First-principles data

According to r2SCAN with the coupling to phonons, NbZn2Ga in P4/mmm, no. 123 has a γ (r2SCAN, with SOC correction if any) of 2.13 mJ/(mol K²).

At the r2SCAN with the coupling to phonons level, CoGe2 in Cmce, no. 64 shows a γ (r2SCAN, with SOC correction if any) of 2.93 mJ/(mol K²).